| compound | symmetry | case | theory | calculated band gap [eV] | observed |
|---|---|---|---|---|---|
| zinc selenide (ZnSe) | - | under biaxial strain of +1.5% in the (001) plane | HSE06@PBE | 2.2 | unstrained ZnSe (cubic, F-43m): band gap 2.6 eV |
| monoclinic Hg3GeF6 | C2/m, #12 | - | rev-vdW-DF2 | 1.9 | - |